Calculated properties

Formula & Space group & Case & Theory & Remark & Result \\
\hline
C5N4 & R3c & +2.25% shear deformation between [1-100] and [11-20] & mBJ & - & electron effective mass m* 4.28 m_0 \\
Sr2SeBr2 & R-3m & sheet, 2 layers & HLE17 & - & surface ionization potential 8.13 eV \\
HfSi2GeO8 & Cmm2 & - & PBEsol & - & mean high-frequency relative permittivity 4.178; n_∞ (orientational average) 2.044 \\
Sr3Ga4Si2 & C2/m & - & r2SCAN & - & σ_abs/V for a small spherical nanoparticle in water at λ = 400–700 nm 11 μm²/μm³; σ_abs/V for a small spherical nanoparticle in water at λ = 700–1350 nm 6.8 μm²/μm³ \\
MgPdF5 & Cm & - & r2SCAN & - & ρ_calc 3.81 g/cc; cohesion energy 3.84 eV/atom \\
Y6GaAs2Se3 & C2/m & - & r2SCAN & - & plasma energy 3.03 eV; square root of the mean-square Fermi velocity 5.71 ×10⁵ m/s; bulk resistivity × electron mean free path 32.6 ×10⁻¹⁶ Ω m²; lowest Drude plasma frequency 2.77 eV; maximum plasma frequency 3.18 eV; resistivity × MFP along the best axis 29.0 ×10⁻¹⁶ Ω m² \\
Rb2NaAl6F21 & C2 & interstitial Al & r2SCAN with HSE06 band edges & By its imaginary polar vibration the perfect crystal would distort at 0 K, and these numbers are for the undistorted form & luminescence band width at 300 K for capture of a hole by the defect with charge 0 0.67 eV \\
BaAu2Sn2 & I4/mmm & - & r2SCAN & - & real part of the relative permittivity at 633 nm 3.4; imaginary part of the dielectric function at 633 nm 20 \\
K2CoO2 & P21/c & - & r2SCAN+U & - & valence-band separation E_v1 − E_v2 within the VBM spin channel 0.00 eV \\
Bi2NiGaO6 & R3 & evaluated at temperature T = 600 K & r2SCAN+U & - & grain-interior phonon thermal conductivity parallel to a at 100 nm grain size 2.0 W/(m·K); grain-interior phonon thermal conductivity parallel to b at 100 nm grain size 2.0 W/(m·K); phonon thermal conductivity in the c direction inside one 100 nm grain 1.8 W/(m·K) \\
L12 AuCu3 & - & +3.6% shear deformation between [001] and [110] & HSE06 & - & density of electronic states g(E) within roughly 0.2 eV on either side of the Fermi level 0.230 states/eV per atom; mean Fermi velocity ⟨v_F⟩ 11.07 10⁵ m/s \\
Mg8Pd2Si & C2/m & - & r2SCAN & - & bulk elastic modulus 57 GPa \\